C12H14O16Zn3 (P-1), electrons; r2SCAN + SOC (remark: The electrons are so heavy that they may hop rather than move in bands, which the calculation assumes); Seebeck coefficient (1e+18 cm⁻³ doping, 300 K) -736 μV/K; Seebeck coefficient (1e+19 cm⁻³ doping, 300 K) -538 μV/K; Seebeck coefficient (1e+20 cm⁻³ doping, 300 K) -339 μV/K; Seebeck coefficient (1e+21 cm⁻³ doping, 300 K) -135 μV/K
CsTh2(PO4)3 (#15), mobile holes (h⁺); HSE06 + SOC; Seebeck coefficient (1e+18 cm⁻³ doping, 300 K) 665 μV/K; Seebeck coefficient (1e+19 cm⁻³ doping, 300 K) 467 μV/K; Seebeck coefficient (1e+20 cm⁻³ doping, 300 K) 270 μV/K; Seebeck coefficient (1e+21 cm⁻³ doping, 300 K) 89 μV/K
ZnGaAlSe4 (#82), mobile holes (h⁺); r2SCAN + SOC; Seebeck coefficient (1e+18 cm⁻³ doping, 300 K) 543 μV/K; Seebeck coefficient (1e+19 cm⁻³ doping, 300 K) 351 μV/K; Seebeck coefficient (1e+20 cm⁻³ doping, 300 K) 189 μV/K; Seebeck coefficient (1e+21 cm⁻³ doping, 300 K) 77 μV/K
KHoS2 (#166), negative charge carriers (e⁻); r2SCAN + SOC; Seebeck coefficient (1e+18 cm⁻³ doping, 300 K) -535 μV/K; Seebeck coefficient (1e+19 cm⁻³ doping, 300 K) -338 μV/K; Seebeck coefficient (1e+20 cm⁻³ doping, 300 K) -156 μV/K; Seebeck coefficient (1e+21 cm⁻³ doping, 300 K) -43 μV/K
RbAlAs2O7 (#2), negative charge carriers (e⁻); r2SCAN + SOC; Seebeck coefficient (1e+18 cm⁻³ doping, 300 K) -403 μV/K; Seebeck coefficient (1e+19 cm⁻³ doping, 300 K) -212 μV/K; Seebeck coefficient (1e+20 cm⁻³ doping, 300 K) -68 μV/K
Ga2AlN3 (Imm2), electrons; r2SCAN + SOC; Seebeck coefficient (1e+18 cm⁻³ doping, 300 K) -306 μV/K; Seebeck coefficient (1e+19 cm⁻³ doping, 300 K) -130 μV/K; Seebeck coefficient (1e+20 cm⁻³ doping, 300 K) -34 μV/K
BaPdAs2 (Cmcm), electrons; HSE06 + SOC; Seebeck coefficient (1e+18 cm⁻³ doping, 300 K) 0 μV/K; Seebeck coefficient (1e+19 cm⁻³ doping, 300 K) 0 μV/K; Seebeck coefficient (1e+20 cm⁻³ doping, 300 K) 1 μV/K; Seebeck coefficient (1e+21 cm⁻³ doping, 300 K) 2 μV/K
AgAlSiTe4 (I-4), holes; r2SCAN + SOC; Seebeck coefficient (1e+18 cm⁻³ doping, 300 K) 417 μV/K; Seebeck coefficient (1e+19 cm⁻³ doping, 300 K) 242 μV/K; Seebeck coefficient (1e+20 cm⁻³ doping, 300 K) 131 μV/K; Seebeck coefficient (1e+21 cm⁻³ doping, 300 K) 67 μV/K
CsAu(NH3) (#15), mobile holes (h⁺); HSE06 + SOC; Seebeck coefficient (1e+18 cm⁻³ doping, 300 K) 506 μV/K; Seebeck coefficient (1e+19 cm⁻³ doping, 300 K) 308 μV/K; Seebeck coefficient (1e+20 cm⁻³ doping, 300 K) 116 μV/K; Seebeck coefficient (1e+21 cm⁻³ doping, 300 K) 20 μV/K
Y3TaO7 (Cmcm), electrons; r2SCAN + SOC; Seebeck coefficient (1e+18 cm⁻³ doping, 300 K) -628 μV/K; Seebeck coefficient (1e+19 cm⁻³ doping, 300 K) -431 μV/K; Seebeck coefficient (1e+20 cm⁻³ doping, 300 K) -244 μV/K; Seebeck coefficient (1e+21 cm⁻³ doping, 300 K) -85 μV/K
tristrontium dibismuthide (#148), mobile holes (h⁺); HSE06 + SOC; Seebeck coefficient (1e+18 cm⁻³ doping, 300 K) 374 μV/K; Seebeck coefficient (1e+19 cm⁻³ doping, 300 K) 186 μV/K; Seebeck coefficient (1e+20 cm⁻³ doping, 300 K) 45 μV/K
itsiite (Ba2CaSi4B2O14), negative charge carriers (e⁻); HSE06 + SOC; Seebeck coefficient (1e+18 cm⁻³ doping, 300 K) -413 μV/K; Seebeck coefficient (1e+19 cm⁻³ doping, 300 K) -222 μV/K; Seebeck coefficient (1e+20 cm⁻³ doping, 300 K) -73 μV/K
BaAl2Sb2O7 (#155), negative charge carriers (e⁻); HSE06 + SOC; Seebeck coefficient (1e+18 cm⁻³ doping, 300 K) -603 μV/K; Seebeck coefficient (1e+19 cm⁻³ doping, 300 K) -405 μV/K; Seebeck coefficient (1e+20 cm⁻³ doping, 300 K) -207 μV/K; Seebeck coefficient (1e+21 cm⁻³ doping, 300 K) -44 μV/K
PdGeO4 (#12), mobile holes (h⁺); HSE06 + SOC; Seebeck coefficient (1e+18 cm⁻³ doping, 300 K) 692 μV/K; Seebeck coefficient (1e+19 cm⁻³ doping, 300 K) 494 μV/K; Seebeck coefficient (1e+20 cm⁻³ doping, 300 K) 300 μV/K; Seebeck coefficient (1e+21 cm⁻³ doping, 300 K) 128 μV/K
In2SiS3 (#2), negative charge carriers (e⁻); r2SCAN + SOC; Seebeck coefficient (1e+18 cm⁻³ doping, 300 K) -516 μV/K; Seebeck coefficient (1e+19 cm⁻³ doping, 300 K) -322 μV/K; Seebeck coefficient (1e+20 cm⁻³ doping, 300 K) -155 μV/K; Seebeck coefficient (1e+21 cm⁻³ doping, 300 K) -53 μV/K
Ca4MgAl2Si3O14 (#1), negative charge carriers (e⁻); r2SCAN + SOC; Seebeck coefficient (1e+18 cm⁻³ doping, 300 K) -400 μV/K; Seebeck coefficient (1e+19 cm⁻³ doping, 300 K) -209 μV/K; Seebeck coefficient (1e+20 cm⁻³ doping, 300 K) -67 μV/K